Simulation summary

Compound & Space group & Functional & Elastic stiffness constant C11 [GPa] & Elastic stiffness constant C12 [GPa] & Elastic stiffness constant C13 [GPa] & Elastic stiffness constant C33 [GPa] & Elastic stiffness constant C66 [GPa] \\
\hline
La2Zn4Ga3Sn & P-4m2 & r2SCAN meta-GGA & 120 & 40.0 & 61.8 & 115 & 46.1 \\